Crystal	Space group	Case	Functional	Remark	Result
CrB-type tantalum monoboride (010) on a cubic gallium nitride (100) substrate	-	-	r2SCAN+rVV10	this method failed a lab check: work of separation	interface separation energy 5.95 J m-2
alpha-PdSn₂	-	119Sn Mössbauer parameters	r2SCAN	-	average isomer shift relative to CaSnO₃ or SnO₂ 2.27 mm/s
Ca3Ru4Sn4	I-43m	-	r2SCAN	-	CIE L* 70; CIELAB red-green coordinate a* 6; CIELAB b* -4; chroma (C*_ab) 8
CoZr metallic glass (atomic ratio Co:Zr = 84:16)	-	-	r2SCAN	a learned potential made the glass; some cells are partly ordered	dens. 8.43 g/cm^3
monoclinic SrMnSi₂O₆	C2/c, No. 15	-	r2SCAN+U	-	bulk modulus B 115 GPa
triclinic Ca₃CoRhO₆	P1̄, No. 2	at 300 K	r2SCAN+U	-	cubic anharmonicity of the forces at classical thermal amplitudes as a percentage of the harmonic term 16; percent of heat-carrying phonon scattering due to four-phonon processes 14; percentage of lattice thermal conductivity from wave-like tunnelling 37
triclinic CsAgPb₂Cl₆	P1, No. 1	-	r2SCAN+rVV10	-	ΔH_f -1.43 eV/atom
InGa2AlO6	C2/m	-	r2SCAN+rVV10	-	bulk modulus B 153 GPa
hexagonal Ca₃PdSn₃Ge₂	P6̄2m, No. 189	-	r2SCAN	-	Ca-3d N(E_F) per eV per Ca atom 0.21; Pd-4d N(E_F) per eV per Pd atom 0.32; Sn-5s N(E_F) per eV per Sn atom 0.11; Sn-5p N(E_F) per eV per Sn atom 0.33; Ge-4s N(E_F) per eV per Ge atom 0.071; Ge-4p N(E_F) per eV per Ge atom 0.28
tetragonal Pt₂AgGa₂	P4/mbm, No. 127	-	r2SCAN	-	number of electrons in occupied 4p states per Ga atom 2.3; normalized first moment of the occupied Ga 4p projected density of states about E_F -4.69 eV
tetragonal HfPd₄Zn₂Sn	P4/mmm, No. 123	-	r2SCAN	-	Fermi-level density of states 0.46 per eV per atom
tetragonal MgTiPd₄Zn₂	P4/mmm, No. 123	-	r2SCAN	-	average net Bader charge per Mg atom 1.60 e; average net Bader charge per Ti atom 1.53 e; average net Bader charge per Pd atom -0.92 e; average net Bader charge per Zn atom 0.28 e